Within GFN1-xTB (tight binding), Al$_8$P$_2$As$_4$BiSb (space group I$\bar{4}$2m) is found to have a cell volume of 755.1 Å³ and a number of formula units Z of 2.
Within HSE06, Ca$_2$Ir$_4$InGe$_3$ (space group P$\bar{4}$m2) is found to have a unit-cell volume of 186.2 Å³ and a number of formula units Z of 1.